DFT results

Calculations on hexagonal Nb₃VSe₆ [#182] with r²SCAN yield a worst-axis ρ0λ of 434 ×10⁻¹⁶ Ω m² and a current spin polarization of -16 %.
With r²SCAN, we obtain for triclinic Pd₄Au₂Sn [#1] a worst-axis ρ0λ of 21.6 ×10⁻¹⁶ Ω m².
Calculations on monoclinic Hf₂ZrPd₄P₄ [#6] with r²SCAN yield a worst-axis ρ0λ of 204 ×10⁻¹⁶ Ω m².
Calculations on hexagonal Mg₄RhPtSi₂ [#187] with r²SCAN yield a worst-axis ρ0λ of 381 ×10⁻¹⁶ Ω m².
Calculations on tetragonal Rh₃PdZn₄ [#123] with r²SCAN yield a worst-axis ρ0λ of 15.9 ×10⁻¹⁶ Ω m².
With r²SCAN, we obtain for monoclinic Pd₃CuAu [#15] a worst-axis ρ0λ of 20.2 ×10⁻¹⁶ Ω m².
Calculations on triclinic Mg₂In₄Bi₃ [#2] with r²SCAN+rVV10 yield a worst-axis ρ0λ of 23.9 ×10⁻¹⁶ Ω m².
With r²SCAN, we obtain for tetragonal HfTi₂SnC [#123] a worst-axis ρ0λ of 59.2 ×10⁻¹⁶ Ω m².
Calculations on LaAg6In6 [Immm] with r²SCAN yield a worst-axis ρ0λ of 21.2 ×10⁻¹⁶ Ω m².
Calculations on orthorhombic Mg₆ZnGa [#38] with r²SCAN yield a worst-axis ρ0λ of 12.9 ×10⁻¹⁶ Ω m².
Calculations on monoclinic NiVSe₂ [#11] with r²SCAN yield a worst-axis ρ0λ of 77.6 ×10⁻¹⁶ Ω m² and a current spin polarization of 29 %.
With r²SCAN, we obtain for rhombohedral Ca₃Cu₇Ag₂ [#166] a worst-axis ρ0λ of 17.0 ×10⁻¹⁶ Ω m².
With r²SCAN, we obtain for V12RuGe3 [Pmmm] a worst-axis ρ0λ of 22.6 ×10⁻¹⁶ Ω m².
With r²SCAN, we obtain for orthorhombic Ca₄PdZn₃ [#25] a worst-axis ρ0λ of 26.0 ×10⁻¹⁶ Ω m².
Calculations on monoclinic Y₆ScIn₂ [#12] with r²SCAN yield a worst-axis ρ0λ of 83.3 ×10⁻¹⁶ Ω m².
Calculations on trigonal YMgPt₂Zn₂ [#164] with r²SCAN yield a worst-axis ρ0λ of 24.2 ×10⁻¹⁶ Ω m².